Computed values

Formula; Space group; Method; Result
Ca4PAsI2; P2/m, no. 10; PET-MAD-S 1.6+D3(BJ) (machine-learned potential); "unit cell volume 237.5 Å³; number of atoms in the cell 8; volume per atom 29.69 Å³"
Ta3Rh; Pm-3n, no. 223; r2SCAN; "unit cell volume (8 atoms) 136.1 Å³; volume per atom 17.01 Å³"
KAsH2; P21/m, no. 11; r²SCAN+rVV10; "unit cell volume 164.7 Å³; number of formula units Z 2"
ordered Cs0.2Rb0.8I0.4Cl0.6; Immm, no. 71; LDA; unit cell volume (20 atoms) 778.7 Å³